Within r²SCAN, calcium zinc oxysulfide (CaZnOS) in Pnma (for T = 300 K) is found to have a cubic-to-harmonic force ratio in percent at classical thermal displacements of 21, a percent 4-phonon contribution to τ⁻¹ of heat-carrying phonons of 6 and a coherences' conductivity κC as a percentage of total lattice thermal conductivity of 3.
Within r²SCAN+rVV10 with HSE06 band edges, P4mm BaTiO3(100) covered by I4/mmm Rb2HgO2(001) is found to have a barrier height for holes going from Rb2HgO2 to BaTiO3 of -0.871 eV and a barrier height for electrons going from BaTiO3 to Rb2HgO2 of -0.762 eV.
ordered Hf0.5Zr0.5O2 in I4_1/a was studied in PBEsol, where its lowest optical-branch frequency at the BZ center (negative for an imaginary mode) equals 83.70 cm-1, its direction-averaged lattice contribution to the thermal conductivity at 300 K equals 3.783 W/(m K), its κ_lat ⊥ c at 300 K equals 4.039 W/(m K), its c-axis lattice thermal conductivity at 300 K equals 3.272 W/(m K) and its mean κ_lat of the monoisotopic crystal at T = 300 K equals 3.788 W/(m K).
Within r²SCAN+rVV10, PtS2/MoTeSe bilayer is found to have an interlayer binding energy of 16.09 meV Å⁻², a d_int of 3.386 Å and an interfacial dipole shift of 0.028 eV.
Within r²SCAN+U, BiMnO(AsO4) in P-1 is found to have a band gap pressure coefficient of -13.6 meV/GPa, a calculated volumetric deformation potential of the energy gap of 0.78 eV, a calculated dE_g^dir/d ln V of 0.87 eV, a volume scaling exponent of the magnetic moment of 0.02 and a bulk modulus under hydrostatic loading of 57.4 GPa.
Within r²SCAN+U, with HSE06's ε∞, Cu3TiO4 in P2/m is found to have an ε(0) of 23.
Within r²SCAN, Sr2Mg17 in P63/mmc is found to have a G of 23.6 GPa, an elastic modulus of 57.5 GPa, a Poisson's ratio (μ) of 0.22, a ρ of 2.00 g/cm³, a bulk modulus under hydrostatic loading of 34.1 GPa and a universal anisotropic index of 0.16.
Within r²SCAN, Pd6B in P-3m1 (without spin polarization) is found to have a cell volume per atom of 14 Å^3/atom.